{"compound": "MnZn4OS4", "space_group": "Cm", "method": "r²SCAN", "mean spins with what they induce (Mn) [μB]": 5}
{"compound": "FeGe2O4", "space_group": "Imma", "method": "r2SCAN+U", "mean spins with what they induce (Fe) [μB]": 4}
{"compound": "CrIn2F6", "space_group": "P-1", "method": "r2SCAN+U", "mean spins with what they induce (Cr) [μB]": 4}
{"compound": "CrRb2O3", "space_group": "C2/c", "method": "r2SCAN+U", "mean spins with what they induce (Cr) [μB]": 2}
{"compound": "WCs2F6", "space_group": "P-3m1", "method": "r2SCAN+U", "mean spins with what they induce (W) [μB]": 2}
{"compound": "FeMnCsCl6", "space_group": "P312", "method": "r2SCAN+U+rVV10", "mean spins with what they induce (Mn) [μB]": 5, "mean spins with what they induce (Fe) [μB]": 5}
{"compound": "Ca2CuO2Br2", "space_group": "I4/mmm", "method": "r²SCAN", "mean spins with what they induce (Cu) [μB]": 0.63}
{"compound": "VTi2Sr3O9", "space_group": "C2/m", "method": "r2SCAN+U", "mean spins with what they induce (V) [μB]": 1}
{"compound": "InCr(BO3)2", "space_group": "R-3", "method": "r2SCAN+U", "mean spins with what they induce (Cr) [μB]": 3}
{"compound": "Na3VCl6", "space_group": "C2", "method": "r2SCAN+U+rVV10", "mean spins with what they induce (V) [μB]": 2}
{"compound": "V3LiI8", "space_group": "R-3m", "method": "r²SCAN", "mean spins with what they induce (V) [μB]": 2.67}
{"compound": "MoLaO4", "space_group": "I4_1/a", "method": "r2SCAN+U", "mean spins with what they induce (Mo) [μB]": 1}
{"compound": "Cs2MnFeC6N6", "space_group": "Fm-3m", "method": "r²SCAN", "mean spins with what they induce (Mn) [μB]": 5}
{"compound": "MnCa2O3", "space_group": "I4/mmm", "method": "r2SCAN+U", "mean spins with what they induce (Mn) [μB]": 5}
{"compound": "CrAl2AcO6", "space_group": "C2/c", "method": "r2SCAN+U", "mean spins with what they induce (Cr) [μB]": 3}
{"compound": "OsAg3Cl2F6", "space_group": "C2/m", "method": "r²SCAN", "mean spins with what they induce (Os) [μB]": 3}
{"compound": "TlBiVI6", "space_group": "P312", "method": "r2SCAN+U+rVV10", "mean spins with what they induce (V) [μB]": 3}
{"compound": "IrZr2CaO8", "space_group": "Cmmm", "method": "r²SCAN", "mean spins with what they induce (Ir) [μB]": 2.65}
{"compound": "EuNaPO4", "space_group": "Cmcm", "method": "r2SCAN+U", "mean spins with what they induce (Eu) [μB]": 6.99}
{"compound": "Ca2TaWO6", "space_group": "R3", "method": "r2SCAN+U", "mean spins with what they induce (W) [μB]": 3}
{"compound": "LiInCr4S8", "space_group": "F-43m", "method": "r²SCAN", "mean spins with what they induce (Cr) [μB]": 3}
{"compound": "TiLiSi2O6 clinopyroxene", "space_group": "C2/c", "method": "r2SCAN+U", "mean spins with what they induce (Ti) [μB]": 1}
{"compound": "GaVNb6", "space_group": "Pm-3", "method": "r²SCAN", "mean spins with what they induce (V) [μB]": 1.16}
{"compound": "MnZnCa3O6", "space_group": "R-3c", "method": "r2SCAN+U", "mean spins with what they induce (Mn) [μB]": 3}